Computed values

Compound & Symmetry & Theory & Calculated E_g [eV] \\
\hline
CeYPt2 & Amm2 & DFT (r2SCAN) & 0.00 \\